When Sr6Y2Al4O15 in C2 is calculated with r2SCAN, the entropy of lattice vibrations at 50 K is 54 J/(mol K), the entropy of lattice vibrations at 100 K is 178 J/(mol K), the entropy of lattice vibrations at 200 K is 418 J/(mol K), the entropy of lattice vibrations at 298 K is 610 J/(mol K), the entropy of lattice vibrations at 600 K is 1015 J/(mol K) and the entropy of lattice vibrations at 1000 K is 1345 J/(mol K).
When Cu3Ge4IrY2 in P-4m2 is calculated with r2SCAN, the E_above_hull is 75 meV/atom, the atomisation energy per atom is 4.81 eV/atom, the electronic density of states at the Fermi level N(E_F) is 0.35 per eV per atom, the γ_band is 8.2 mJ/(mol K²), the mass density is 8.32 g/cm3 and the formation energy per atom including spin-orbit coupling is -0.549 eV/atom.
We ran PBEsol+DMFT on AuCo2NiPt4 in P4mm and found that its Sommerfeld coefficient γ is 111.28 mJ/(mol K²).
We ran r2SCAN+rVV10 on HKPo in Pm and found that its E_above_hull is 21 meV/atom, its atomisation energy per atom is 2.47 eV/atom, its electronic density of states at the Fermi level N(E_F) is 0.37 per eV per atom, its γ_band is 2.64 mJ/(mol K²), its mass density is 4.58 g/cm3 and its formation energy per atom including spin-orbit coupling is -0.547 eV/atom.
When Al8As5Ga2P5 in P1 is calculated with a learned potential, harmonic, at constant volume, without any electrons' part, on a structure that the potential relaxed and DFT didn't, the harmonic phonon heat capacity at 298 K calculated with a machine-learned potential is 426 J/(mol K).
We ran r2SCAN on Al5MnNi2 in I4/mmm and found that its E_above_hull is 56 meV/atom, its atomisation energy per atom is 4.25 eV/atom, its electronic density of states at the Fermi level N(E_F) is 0.23 per eV per atom, its γ_band is 4.32 mJ/(mol K²) and its mass density is 4.84 g/cm3.
When Cu3NbS3Se in R3m is calculated with r2SCAN, the entropy of lattice vibrations at 50 K is 28.8 J/(mol K), the entropy of lattice vibrations at 100 K is 85.6 J/(mol K), the entropy of lattice vibrations at 200 K is 183.2 J/(mol K), the entropy of lattice vibrations at 298 K is 252.0 J/(mol K), the entropy of lattice vibrations at 600 K is 384.8 J/(mol K) and the entropy of lattice vibrations at 1000 K is 484.8 J/(mol K).
We ran r2SCAN on SnGe2SiO8 in Immm and found that its average linear thermal expansion coefficient at 300 K is 5.844 ×10⁻⁶ K⁻¹, its Grüneisen constant γ at 300 K is 1.419, its constant-pressure heat capacity at 300 K is 202.3 J/(mol K) and its entropy at 298.15 K is 161.5 J/(mol K).
We ran r2SCAN on MoTa3Ti in Cm and found that its E_above_hull is 60 meV/atom, its atomisation energy per atom is 6.88 eV/atom, its electronic density of states at the Fermi level N(E_F) is 1.02 per eV per atom, its γ_band is 11.95 mJ/(mol K²), its mass density is 13.2 g/cm3 and its formation energy per atom including spin-orbit coupling is -0.044 eV/atom.
We ran r2SCAN on Ni3PtRu in P-1 and found that its E_above_hull is 104 meV/atom, its atomisation energy per atom is 5.16 eV/atom, its electronic density of states at the Fermi level N(E_F) is 1.22 per eV per atom, its γ_band is 14.40 mJ/(mol K²), its mass density is 12.76 g/cm3 and its formation energy per atom including spin-orbit coupling is 0.031 eV/atom.
When N4SSr8 in F-43m is calculated with r2SCAN+rVV10, the C_v(50 K) is 99 J/(mol K), the C_v(100 K) is 195 J/(mol K), the C_v(200 K) is 274 J/(mol K), the C_v(298 K) is 299 J/(mol K), the C_v(600 K) is 317 J/(mol K) and the C_v(1000 K) is 322 J/(mol K).
We ran r2SCAN+U on KO14P4V2 in P-1 and found that its E_above_hull is 0.0 meV/atom, its electronic density of states at the Fermi level N(E_F) is 0.13 per eV per atom, its γ_band is 6.3 mJ/(mol K²) and its mass density is 2.87 g/cm3.